| Formula | Space group | System | Method | Remark | Result | measured |
|---|---|---|---|---|---|---|
| Cu5Au | #12 | - | DFT (r2SCAN) | - | lowest zone-centre optic mode frequency (negative when imaginary) 90.48 cm^-1 | - |
| Ni7Pt4 | P-1 | - | DFT (r2SCAN) | - | shear modulus G 87 GPa; tensile modulus 231 GPa | - |
| La12In20O47Se | P1 | - | hybrid DFT (HSE06) | - | cell volume per atom 15 Å3/atom | - |
| Li8ZrO6 | #148 | - | r²SCAN shifted to the HSE06 gap | - | static refractive index n(0) 1.75; optical permittivity ε_opt 3.08; index of refraction at 589 nm 1.78; birefringence in the long-wavelength limit 0.030; birefringence Δn at 589 nm 0.032; ν_d 47 | - |
| ilmenite-type lithium niobate | #148 | - | DD-RSH-CAM | - | calculated energy band gap 6.9 eV | LiNbO3 (trigonal, R3c): band gap 4.0 eV |
| BaInAl | #62 | - | DFT (r2SCAN) | - | density of states at the Fermi energy 0.14 per eV per atom | - |
| CsLiZrF6 | #149 | (0001) in-plane biaxial strain of +3% | hybrid DFT (HSE06) | - | calculated smallest direct gap 9.113 eV; reciprocal of the direction-averaged inverse hole effective mass 2.553 m0; elastic strain energy 3.982 meV atom⁻¹; mean in-plane normal stress in the tension-positive convention 1.314 GPa | - |
| nickel dioxide (NiO2) | #186 | (0001) in-plane biaxial strain of +0.75% | vdW-DF-cx | doubtful: it relaxed to a cell whose proportions differ from the given one's by over 8% | lowest zone-centre optic mode frequency (negative when imaginary) 39.08 cm^-1 | - |
| ErBiO3 | #73 | against: water | G0W0 from r²SCAN | 4f levels left out | calculated G0W0 band gap 3.62 eV | - |
| amorphous As0.45Te0.32Se0.23 | - | - | r²SCAN+rVV10 | a learned potential made the glass | mass density ρ_m 4.996 g/cm³; tensile modulus 18.117 GPa; mean coordination 2.470; mean bond length ⟨d⟩ 2.554 Å; formation energy per atom (E_form) 0.061 eV/atom | - |
| C14H10N2O5 | #4 | - | r²SCAN+rVV10 | - | 2p orbital population per C atom (occupied states) 2.7; band center ε_2p − E_VBM of occupied C states -4.70 eV; 1s orbital population per H atom (occupied states) 0.6; band center ε_1s − E_VBM of occupied H states -5.89 eV; 2p orbital population per O atom (occupied states) 4.5; band center ε_2p − E_VBM of occupied O states -3.64 eV | - |
| C26H46Si2 | #2 | - | r²SCAN+rVV10 | - | avg. Bader charge (Si) 2.97 e; avg. Bader charge (C) -0.24 e | - |
| IrGaB | Cmcm | - | DFT (r2SCAN) | - | maximum ρλ over the transport axes 25.9 ×10⁻¹⁶ Ω m² | - |
| cubic double perovskite barium magnesium tungstate | - | (110) surface, 2 O termination above Ba2MgWO2 | DFT (r2SCAN) | - | surface relaxation Δz of the outer O atoms (relative to the slab center, outward positive) -0.09 Å | - |
| CeFe2Br8 | #12 | - | r²SCAN+U+rVV10 | - | magnetic moment per atom 0.0 μB/atom | - |
| Y2Rh3CuGe4 | #115 | - | DFT (r2SCAN) | - | K_0 139 GPa | - |
| Cr2Si5O12 | P-1 | - | r²SCAN+U | - | mass per unit volume 2.86 g/cm³ | - |
| ZrNiAs2 | #122 | - | DFT (r2SCAN) | - | formation energy from the elements -0.5 eV/atom | - |
| L12 NiPt3 | #221 | - | DFT (r2SCAN) | - | shear modulus G 95 GPa; tensile modulus 254 GPa | - |
| RhSn | P63/mmc | - | PET-OMAD-S (machine-learned potential) | without LO-TO splitting | highest Γ-point phonon frequency 211 cm^-1 | - |
| orthorhombic rubidium perchlorate | - | - | DFT (r2SCAN) | - | optical permittivity ε_opt 2.17; vibrational part of the static dielectric constant 3.24; index of refraction (n) 1.47; birefringence Δn 0.004; optical reflectivity at photon energies below E_g 0.037; electronic polarizability 6.71 Å³ per formula unit | refractive index 1.4701 (at 589 nm) |
| dinickel germanide (Ni2Ge) | #194 | (11-20)-plane biaxial strain: +1%, cell clamped out of plane | PET-OMat-S (machine-learned potential) | - | lowest zone-centre optic mode frequency (negative when imaginary) 86.43 cm^-1 | - |
| hexagonal C(0001) on top of Ca2Si(001) | - | - | r²SCAN+rVV10 | this method failed a lab check: work of separation | ideal work of separation 0.508 J/m^2 | - |
| Ba3InP3 | #64 | - | r²SCAN+rVV10 shifted to the HSE06 gap | - | refractive index along the a axis at 589 nm 3.52; refractive index at 589 nm for light polarized along b 3.29; refractive index n_c at 589 nm 3.30 | - |
| NaCrP2Se6 | #5 | - | r²SCAN+rVV10 | - | cell volume per atom 24 Å3/atom | - |
| BaCa3Zn2N2Sb2 | #6 | - | DFT (PBEsol) | - | cell volume per atom 23 Å3/atom | - |
| LaNiCu | #51 | - | DFT (r2SCAN) | - | reflectance at 450 nm 53 %; reflectance at 550 nm 55 %; reflectance at 633 nm 60 %; reflectance at 650 nm 60 % | - |
| LaYCu4 | #71 | - | DFT (r2SCAN) | - | reflectance at 450 nm 42 %; reflectance at 550 nm 63 %; reflectance at 633 nm 76 %; reflectance at 650 nm 77 % | - |
| SrMg2Sb2 | P-3m1 | interstitial Mg | r²SCAN+rVV10 with HSE06 band edges | further charges may be stable | (+2/+1) CTL above the VBM 0.83 eV; (+2/+1) CTL below the CBM 0.67 eV; (+1/0) CTL above the VBM 1.13 eV; (+1/0) CTL below the CBM 0.37 eV | - |
| Cu2CdSnTe4 | #121 | - | r²SCAN+rVV10 shifted to the HSE06 gap | - | calculated absorption onset relative to the band gap 0.03 eV; absorption threshold for vertical transitions at α = 10 μm⁻¹ 1.50 eV; direct-transition absorption coefficient α(589 nm) 29 per μm; η_max of an ideal 0.5 μm thick solar cell (direct transitions only) 22.9 % | - |
| C5H12N2O | #15 | - | r²SCAN+rVV10 | - | conduction-band density-of-states effective mass 1.1 m0; conduction band effective density of states N_c at 300 K 3e+19 cm⁻³; energy separation to the next conduction band 0.34 eV; hole eff. mass 3.7 m0; hole DOS effective mass 6.6 m0; VB effective density of states at 300 K 4.2e+20 cm⁻³ | - |
| RbCuMgCl6 | #5 | - | r²SCAN + spin-orbit coupling | - | r²SCAN bandgap including SOC 0.59 eV | - |